According to r2SCAN+U+rVV10, FeSn2(BO3)2 in C2/m (absolute temperature 300 K) has a frequency ω at which the normalized cumulative κL of 100 nm grains reaches 50% of 51 cm^-1 and a frequency ω at which the normalized cumulative κL of 100 nm grains reaches 90% of 197 cm^-1. According to r2SCAN, Hf3AlN in Cmcm has a ħω_p,a of 5.7 eV, a ħω_p,b of 1.9 eV and a Drude plasma energy ħω_p in the c direction of 3.4 eV. At the r2SCAN level, Ni6InBi in P4/mmm shows an occupation n_6s per Bi atom of 1.7, an occupied Bi 6s band center relative to the Fermi level of -12.13 eV, an occupation n_6p per Bi atom of 3.4 and an occupied Bi 6p band center relative to the Fermi level of -5.04 eV. According to HSE06, a cadmium interstitial (Cd_{i}) in CdZnTe2 in P3m1 (remark: further charges may be stable) has a (2+/+) defect level above the top of the valence band of 0.88 eV, a (2+/+) defect level below the bottom of the conduction band of 0.81 eV, a (+/0) defect level above the top of the valence band of 1.25 eV and a (+/0) defect level below the bottom of the conduction band of 0.44 eV. At the r2SCAN level, Sc3Fe2Zn in P4/mmm shows an iron electric field gradient (Vzz) of 2.94 ×10²¹ V/m², an asymmetry parameter of the electric field gradient at Fe of 0.00, a zinc electric field gradient (Vzz) of -0.43 ×10²¹ V/m², an asymmetry parameter of the electric field gradient at Zn of 0.00, a size of the Zn NMR quadrupolar coupling CQ of 1.27 MHz and a max. NQR freq. (Zn) of 0.381 MHz. At the r2SCAN + spin-orbit coupling level, Ag2SnSeS2 in Cmc21 (remark: The undoped crystal's own electrons and holes change the coefficient by 10 μV/K or more up to 10¹⁹ per cm³ at 600 K and up to 10²⁰ at 900 K, and the second set's often at heavier doping and lower temperature too. Those values, of which some even have their sign reversed, hang on the gap, and on giving electrons and holes the same relaxation time. r2SCAN usually makes a gap too narrow. HSE06 gives these bands a gap of 1.04 eV) shows a ratio of c-axis electrical conductivity to relaxation time at 300 K without doping of 0.00052 ×10¹⁸ per Ω m s, a ratio of c-axis electrical conductivity to relaxation time at 600 K without doping of 0.11 ×10¹⁸ per Ω m s and a ratio of c-axis electrical conductivity to relaxation time at 900 K without doping of 0.78 ×10¹⁸ per Ω m s. According to r2SCAN + spin-orbit coupling, C16H15 in P-1 has a valence-band spin splitting of 0.00 meV, a valence-band spin-splitting coefficient α of 0.00 eV Å, a conduction band spin-splitting energy of 0.00 meV and a spin-splitting strength α in the conduction band of 0.00 eV Å. According to r2SCAN, Mn3Fe3Ge2Te2 in C2/m has a largest atom-resolved magnetic moment of 4.32 μB, a saturation magnetisation μ_0M_s of 0.63 T, a magnitude of the spin polarization at the Fermi level of 17 % and an energetic preference for ferromagnetism over the lowest-lying alternative ordering of -25 meV per magnetic atom. At the HSE06 level, Ir2AlSi in Fm-3m (remark: doubtful: the cell is unstable against strain in DFT) shows a stiffness matrix element C11 of -127.9 GPa, a stiffness matrix element C12 of 461.0 GPa and a stiffness matrix element C44 of 73.68 GPa. According to HSE06+D3(BJ), Sb2SSeTe in P21/m (remark: doubtful: it includes the strain energy of another functional's geometry) has an E_f of -0.21 eV atom⁻¹. According to r2SCAN, Ba2LaPtO6 in Fm-3m has a reflectivity (450 nm) of 14 %, a reflectivity (550 nm) of 12 %, a reflectivity (633 nm) of 10 % and a reflectivity (650 nm) of 10 %. At the HSE06 level, the (112) surface of Ba5Sb3F in I4/mcm (ending in half a plane of Ba2F2 over Ba, from the bulk band edges) shows a conduction band minimum below the vacuum level of 1.26 eV.